HfFe2Pd9 (P4/mmm) / AM05 / total spin moment per formula unit: 8.66 μB